First-principles data

We ran r2SCAN+rVV10 on InGeF6 (R-3) and found that its total spin moment is 0.00 μB/formula unit.

We ran PBE+U on K5CoO4 (Pmn21) and found that its total spin moment per formula unit is 0.00 μB.

When NH4In2I3 (Amm2) is calculated with rev-vdW-DF2, the total spin moment is 0.00 μB per formula unit.

When Rb2CdTiO4 (I-4) is calculated with DFT-LDA, the magnetic moment per formula unit is 0.00 μB.

We ran r2SCAN+rVV10 on LiSbO3 (R3c) and found that its net magnetic moment is 0.00 μB per formula unit.

We ran r2SCAN meta-GGA on BaMg2F6 (P4/mmm) and found that its total spin moment is 0.00 μB per formula unit.

We ran r2SCAN meta-GGA on Co2Pt (I4/mmm) and found that its total spin moment is 4.20 μB per formula unit.

When Li2Ti6O13 (C2/m) is calculated with r2SCAN meta-GGA, the total magnetic moment is 0.00 μB/formula unit.

We ran r2SCAN meta-GGA on Fe2Ni9Cu (P4/mmm) and found that its net moment is 12.32 μB/formula unit.

When NbVMo2Se6Te2 (Imm2) is calculated with optB88-vdW (remark: another spin order may be lower), the magnetic moment per formula unit is 1.58 μB.

When BaMnZnF6 (P312) is calculated with r2SCAN meta-GGA, the magnetic moment is 5.00 μB per formula unit.

We ran HSE06 hybrid DFT on Co3AlTiO8 (R-3m) and found that its total magnetic moment is 0.00 μB/formula unit.

When Mn3Ru3AlAs2 (P-62m) is calculated with r2SCAN meta-GGA, the total spin moment is 12.59 μB/formula unit.

When NiMn2TiO6 (R3) is calculated with r2SCAN+rVV10, the magnetic moment is 0.00 μB per formula unit.

When PCl3 (Pnma) is calculated with r2SCAN+rVV10, the total magnetic moment per formula unit is 0.00 Bohr magnetons.

When GdRuO4 (P21/c) is calculated with MS-B86bl (remark: not the ground state), the net moment is 7.50 μB/formula unit.

When YNbGeH (I4/mmm) is calculated with GGA-PBEsol, the total magnetic moment is 0.00 μB/formula unit.

We ran MS2 on Heusler Co2FeSi and found that its magnetic moment is 5.91 μB/formula unit.

We ran r2SCAN meta-GGA on Sc4Hf3O12 (P-1) and found that its magnetic moment is 0.00 μB/formula unit.

When PdCo2MnNi4 (P-4m2) is calculated with GGA-PBEsol (remark: another spin order may be lower), the magnetic moment is 8.92 μB/formula unit.

When HfTiFe4 (F-43m) is calculated with HSE06 hybrid DFT (remark: doubtful), the net magnetic moment is 7.86 μB per formula unit.

We ran r2SCAN meta-GGA on W3Co2Al (P4/mmm) (remark: the magnetic order is undecided) and found that its total magnetic moment per formula unit is 1.87 μB.

When AgBi2Se3Cl (P21/m) is calculated with r2SCAN+rVV10, the total spin moment per formula unit is 0.00 μB.

We ran r2SCAN meta-GGA on LaTi26Tc27 (Pm-3m) and found that its total spin moment is 0.00 μB/formula unit.

We ran GGA-PBE on CoIn3 (P42/mnm) and found that its total spin moment is 0.00 μB/formula unit.

We ran r2SCAN meta-GGA on Ca3MnNi8 (R3m) and found that its total magnetic moment per formula unit is 7.10 μB.

We ran r2SCAN meta-GGA on ScTi4N6 (Cmcm) and found that its net magnetic moment is 0.00 μB/formula unit.

When Rb3Gd(BO3)2 (P-3m1) is calculated with r2SCAN meta-GGA, the total magnetic moment per formula unit is 7.00 μB.

When FeAuSi2 (C2221) is calculated with r2SCAN meta-GGA, the magnetic moment is 0.00 μB/formula unit.

When TiO2(B) (C2/m) is calculated with r2SCAN+rVV10, the total magnetic moment is 0.00 μB/formula unit.

We ran r2SCAN meta-GGA on Mg2Pd3Au (P4/mmm) and found that its magnetic moment per formula unit is 0.00 μB.

We ran r2SCAN+U on Cu2FeAlO4 (P-3m1) and found that its total magnetic moment is 0.00 μB/formula unit.